{"compound": "Cs3Mg3VW3O16", "space_group": "R3c, #161", "system": "element: Mg", "method": "harmonic phonons in HSE06 (as a correction to r2SCAN's)", "remark": "relaxed again to a c axis 9% longer than its try's", "wavenumber of the lowest-lying q = 0 optical phonon at the HSE06 level (negative for an unstable mode) [cm-1]": 21, "ω_max(Γ) (HSE06, no LO-TO splitting) [cm-1]": 1025, "lowest phonon frequency at cell-doubling wavevectors (HSE06, negative if imaginary) [cm-1]": 24, "largest imaginary phonon frequency (HSE06, given as negative, 0 if none) [cm-1]": 0, "upper limit of the phonon spectrum calculated with HSE06 [cm-1]": 1026, "average vibrational frequency calculated with the HSE06 hybrid functional [cm-1]": 357}